DFT results

Cd6PbS2Te8Zn3 (space group P1); DFT (r2SCAN); volume of the conventional unit cell (Z = 1): 636.1 Å³
CrMoO6 (space group Pmc21); PBE+U; volume of the conventional unit cell: 266.2 Å³; number of atoms in the cell: 16
I3S2SbSn2 (space group Cmc21); rev-vdW-DF2; unit cell volume (32 atoms): 1022 Å³; volume per atom: 31.94 Å³
Cl3Cs2F2Zn (space group Amm2); DFT (r2SCAN); unit cell volume: 437.4 Å³; number of formula units Z: 2